Calculated properties

Compound  Space group  Method  Result
AuHf4Rh  P4/mmm  r2SCAN meta-GGA  unit cell volume (Z = 1) 116.8 Å³; volume per atom 19.47 Å³
BaSnO3 (barium metastannate)  R-3  rigid-ion Morse (force field)  cell volume V (hexagonal axes, Z = 6) 486.0 Å³; volume per atom 16.20 Å³
IrAgCu2  P4/mmm  MACE-MPA-0 (machine-learned potential)  unit cell volume 56.03 Å³; number of atoms in the cell 4
CuInSn2SiN4  P21/c  r2SCAN+rVV10  volume of the unit cell 529.9 Å³; number of atoms in the cell 36; volume per atom 14.72 Å³